{"compound": "HfMnSi", "space_group": "No. 62", "system": "(0 0 1)-oriented surface, Hf termination above Si", "method": "r²SCAN", "moment within spheres of topmost atoms (Mn) [μB]": 3.59}
{"compound": "TiVO4", "space_group": "No. 12", "system": "(0 0 1)-oriented surface, O termination above O and Ti", "method": "r2SCAN+U", "moment within spheres of topmost atoms (V) [μB]": 0.72}
{"compound": "UPt4Au", "space_group": "No. 216", "system": "(1 1 0)-oriented surface, half a plane of Pt termination above UPt2Au", "method": "r²SCAN", "moment within spheres of topmost atoms (U) [μB]": 1.94}
{"compound": "CuMg4O5", "space_group": "No. 12", "system": "(0 1 0)-oriented surface, CuMg4O5 termination above CuMg4O5", "method": "r²SCAN", "moment within spheres of topmost atoms (Cu) [μB]": 0.64}
{"compound": "HfFeRhGa", "space_group": "No. 216", "system": "(1 1 0)-oriented surface, HfFeRhGa termination above HfFeRhGa", "method": "r²SCAN", "moment within spheres of topmost atoms (Fe) [μB]": 2.64}